First-principles data

Q: What does r²SCAN+rVV10 give for rhombohedral scandium oxybromide (ScOBr) [R3̄m, no. 166]?
A: The ρ_calc is 4.40 g/cm³, the formation energy with respect to competing phases is 6 meV/atom and the cohesion energy is 5.92 eV/atom.

Q: What does r²SCAN+rVV10 give for Tl3Cd2PaSe6 [C2/m]?
A: The energy above the convex hull is 0.0 meV/atom, the cohesion energy is 3.61 eV/atom, the ρ_calc is 7.80 g/cm³ and the energy of formation including the spin-orbit interaction is -0.853 eV/atom.

Task: estimate the r²SCAN with HSE06 band edges result for Va(B) in rhombohedral MgB₉N [R3̄m, no. 166] (18h site at (0.11, 0.89, 0.54), under the most favorable growth conditions for the defect).
Answer: formation energy with the Fermi level at midgap 4.00 eV

Task: estimate the r²SCAN + spin-orbit coupling result for triclinic C₂₁H₁₃N₃O₂ [P1̄, no. 2].
Answer: r2SCAN+SOC band gap 2.00 eV